Calculated properties

DFT-r2SCAN predicts that Sc3B5O12 (Pmna) has an average QTAIM charge of Sc of 2.15 e, an average QTAIM charge of B of 2.44 e and an average QTAIM charge of O of -1.55 e.

r2SCAN+rVV10 predicts that BaTlAsS4 (P2_1/m) has an average QTAIM charge of Tl of 0.67 e, an average QTAIM charge of Ba of 1.51 e, an average QTAIM charge of As of 1.16 e and an average QTAIM charge of S of -0.84 e.

DFT-r2SCAN predicts that SnRh4Sc3 (R-3m) has an average QTAIM charge of Sc of 1.59 e, an average QTAIM charge of Rh of -1.27 e and an average QTAIM charge of Sn of 0.32 e.

r2SCAN+rVV10 gives AgSr2Sb2 (C2/m) an average QTAIM charge of Sr of 1.41 e, an average QTAIM charge of Ag of -0.45 e and an average QTAIM charge of Sb of -1.19 e.

r2SCAN+rVV10 gives C8H13F2N3O3S (P2_1) an average QTAIM charge of C of 0.67 e, an average QTAIM charge of H of 0.29 e, an average QTAIM charge of O of -1.19 e, an average QTAIM charge of N of -1.32 e, an average QTAIM charge of S of 0.01 e and an average QTAIM charge of F of -0.81 e.

r2SCAN+rVV10 predicts that Y5Sb3 (Pnma) has an average QTAIM charge of Y of 1.31 e and an average QTAIM charge of Sb of -2.11 e.

DFT-r2SCAN predicts that Pt3Sn4 (R-3m) has an average QTAIM charge of Pt of -1.06 e and an average QTAIM charge of Sn of 0.80 e.

DFT-r2SCAN predicts that AuNiSc2C (P4/mmm) has an average QTAIM charge of Sc of 1.69 e, an average QTAIM charge of Ni of -0.04 e, an average QTAIM charge of Au of -1.63 e and an average QTAIM charge of C of -1.70 e.

DFT-r2SCAN predicts that AuPd6As (C2/m) has an average QTAIM charge of Pd of -0.02 e, an average QTAIM charge of Au of -0.17 e and an average QTAIM charge of As of 0.30 e.

DFT-r2SCAN gives Ba2Ag (Pnma) an average QTAIM charge of Ba of 0.82 e and an average QTAIM charge of Ag of -1.65 e.

DFT-r2SCAN gives ZrCa2F8 (I-42m) an average QTAIM charge of Ca of 1.71 e, an average QTAIM charge of Zr of 2.91 e and an average QTAIM charge of F of -0.79 e.

r2SCAN+U predicts that Co2O5P (C2/c) has an average QTAIM charge of Co of 1.56 e, an average QTAIM charge of P of 3.90 e and an average QTAIM charge of O of -1.40 e.

DFT-r2SCAN gives Ta2CrFe (Cmcm) an average QTAIM charge of Ta of 0.58 e, an average QTAIM charge of Cr of -0.17 e and an average QTAIM charge of Fe of -0.99 e.

DFT-r2SCAN predicts that Ga3Ca2Sr2 (C2/m) has an average QTAIM charge of Sr of 1.19 e, an average QTAIM charge of Ca of 1.27 e and an average QTAIM charge of Ga of -1.64 e.

DFT-r2SCAN predicts that CaGeS3O12 (R3c) has an average QTAIM charge of Ca of 1.72 e, an average QTAIM charge of Ge of 2.67 e, an average QTAIM charge of S of 4.11 e and an average QTAIM charge of O of -1.39 e.

r2SCAN+rVV10 predicts that C8H5BrN2S (P-1) has an average QTAIM charge of C of 0.22 e, an average QTAIM charge of H of 0.08 e, an average QTAIM charge of N of -1.27 e, an average QTAIM charge of S of 0.30 e and an average QTAIM charge of Br of 0.06 e.